DFT results

Calculations on Al<sub>3</sub>GaN<sub>4</sub> (I-42m) (under biaxial strain of -4.5% in the (100) plane) with SevenNet-0+D3(BJ) (machine-learned potential) yield an energy relative to the unstrained structure of 35.73 meV/atom and an average in-plane stress (tensile positive) of -12.76 GPa. With r2SCAN+rVV10, we obtain for Ir<sub>3</sub>Si<sub>2</sub>Th (11-21) (P6/mmm) a surface energy σ of 2.00 J m⁻².